Simulation summary

Crystal	Space group	System	Method	Remark	Result
O60Sc40 glass	-	Br_O defect, average over sites	HSE	this method failed its lab check; a learned potential made the glass	effective correlation energy U (charge 0) 0.40 eV
orthorhombic HfNb3Ru4	No. 47	-	r²SCAN	-	net spin moment (with spin-orbit coupling) 1.26 μB per formula unit
cubic Sr2MnAlO6	No. 225	-	r2SCAN+U	-	site moments (Mn) 2.48 μB; site moments (O) 0.18 μB
cubic Nb6PtAg	No. 200	-	r²SCAN	-	unscreened plasma energy of free electrons 3.35 eV; lowest plasmon 16.38 eV; plasmonic quality −ε1/ε2 at 633 nm 0.22; sunlight absorbed by an opaque piece 32 %; daylight through a 10 nm film 13 %; mean interband ε2 from 800 to 2500 nm 71
hexagonal Sr2PdAuAs2	No. 187	-	PBEsol + spin-orbit coupling	-	phonon energy below which half of the resistivity at 77 K lies 10 meV
hexagonal ScAgGe	No. 189	-	r2SCAN + spin-orbit coupling	The undoped crystal's own electrons and holes change the coefficient by 10 μV/K or more up to 10²⁰ per cm³ at 300 K, up to 10²¹ at 600 K and up to 10²¹ at 900 K, and the second set's often at heavier doping and lower temperature too. Those values, of which some even have their sign reversed, hang on the overlap, and on giving electrons and holes the same relaxation time. r2SCAN can close a real gap. HSE06 gives these bands no gap	undoped conductivity over relaxation time (a, 300 K) 18 ×10¹⁸ per Ω m s; undoped conductivity over relaxation time (a, 600 K) 21 ×10¹⁸ per Ω m s; undoped conductivity over relaxation time (a, 900 K) 25 ×10¹⁸ per Ω m s; undoped conductivity over relaxation time (c, 300 K) 70 ×10¹⁸ per Ω m s; undoped conductivity over relaxation time (c, 600 K) 75 ×10¹⁸ per Ω m s; undoped conductivity over relaxation time (c, 900 K) 83 ×10¹⁸ per Ω m s
tetragonal Tl2HgGeTe4	No. 121	-	r2SCAN+rVV10	-	bulk over shear modulus 2.13; longitudinal sound speed 2.39 km/s; transverse sound speed 1.28 km/s; mean sound speed 1.43 km/s; Debye temperature 135 K; minimum lattice thermal conductivity 0.28 W/(m K)
trigonal CsNaPuCl6	No. 163	-	r2SCAN+rVV10	-	energy of formation -2.21 eV/atom